Simulation summary

Calculations on monoclinic W<sub>2</sub>HfMoS<sub>4</sub>Se<sub>4</sub> [Pm, No. 6] with PBE+D3(BJ) yield a volume of the unit cell (Z = 1) of 231.0 Å³.